| Crystal | Space group | Theory | Result |
|---|---|---|---|
| AlRu7 | Fm-3m | PBEsol | unit-cell volume (Z = 4) 429.7 Å³ |
| Cs2At5Cl | P2_1/m | r2SCAN+rVV10 | unit-cell volume 739.7 Å³; number of atoms in the cell 16; volume per atom 46.23 Å³ |
| CoNi | P2/m | PET-OMat-S (machine-learned potential) | unit-cell volume 86.38 Å³; number of formula units Z 4 |
| α-quartz SiO2 | P3121 | PBE | unit-cell volume 113.1 Å³; number of formula units Z 3; volume per atom 12.57 Å³ |
| monoclinic Cr3Se4 | C2/m | PBE | unit-cell volume (14 atoms) 280.0 Å³ |
| Ta2Se5 | C2/m | PBE+D3(BJ) | unit-cell volume (Z = 2) 300.9 Å³ |
| Cs3TaS4 | Cmc2_1 | r2SCAN+rVV10 | unit-cell volume (32 atoms) 1154 Å³ |
| Fe7Au2Al | Pmma | r2SCAN | unit-cell volume 263.6 Å³; number of formula units Z 2 |
| Ag2SnGeBr6 | R3 | PBEsol | unit-cell volume (hexagonal axes, 30 atoms) 864.2 Å³ |
| CoNiSi2 | P21 | PET-MAD-S 1.6 (machine-learned potential) | unit-cell volume (Z = 2) 85.83 Å³ |
| tungsten digermanide | I4/mmm | BEEF-vdW | unit-cell volume 92.88 Å³; number of formula units Z 2; volume per atom 15.48 Å³ |
| InSbSTe2 | Cm | PBEsol | unit-cell volume (Z = 4) 556.9 Å³ |
| CdTl3InAs4Se | R3m | PBE | unit-cell volume (hexagonal axes) 936.8 Å³; number of atoms in the cell 30; volume per atom 31.23 Å³ |
| Sn3SiGe2O12 | P2 | PBE | unit-cell volume 305.3 Å³; number of atoms in the cell 18 |
| CsHf3ZrN5 | P6_3mc | r2SCAN+rVV10 | unit-cell volume (20 atoms) 274.8 Å³ |
| A15 Zr3Sn | Pm-3n | rev-vdW-DF2 | unit-cell volume 176.0 Å³; number of formula units Z 2 |